In0.625Al0.375As/In0.375Al0.625As0.5625Sb0.4375 on GaSb(001) by HSE06 + SOC => band offset CBM(In0.375Al0.625As0.5625Sb0.4375) − CBM(In0.625Al0.375As) 0.500 eV, band offset VBM(In0.625Al0.375As) − VBM(In0.375Al0.625As0.5625Sb0.4375) -0.167 eV, theoretical E_g(In0.625Al0.375As) 0.798 eV, theoretical E_g(In0.375Al0.625As0.5625Sb0.4375) 1.132 eV
In0.1875Al0.125Ga0.6875As/GaAs1−xPx (x = 0.875) heterojunction, coherently strained to (001)-oriented GaAs by HSE06 + SOC => band offset CBM(GaAs0.125P0.875) − CBM(In0.1875Al0.125Ga0.6875As) 0.136 eV, band offset VBM(In0.1875Al0.125Ga0.6875As) − VBM(GaAs0.125P0.875) 0.249 eV, theoretical E_g(In0.1875Al0.125Ga0.6875As) 1.23 eV, theoretical E_g(GaAs0.125P0.875) 1.61 eV
Al0.875Ga0.125As/Al0.875Ga0.125As0.875P0.125 on GaAs(001) by HSE06 + SOC => band offset CBM(Al0.875Ga0.125As0.875P0.125) − CBM(Al0.875Ga0.125As) -0.048 eV, band offset VBM(Al0.875Ga0.125As) − VBM(Al0.875Ga0.125As0.875P0.125) 0.047 eV, theoretical E_g(Al0.875Ga0.125As) 1.965 eV, theoretical E_g(Al0.875Ga0.125As0.875P0.125) 1.964 eV
AlN/GaN heterojunction, coherently strained to (0001)-oriented Al0.35Ga0.65N by HSE06 + SOC => band offset CBM(GaN) − CBM(AlN) -1.37 eV, theoretical E_g(AlN) 5.27 eV, theoretical E_g(GaN) 3.27 eV; vs experimental value: the interface of GaN with AlN: conduction band offset = 2.05 eV (in size, along [0001])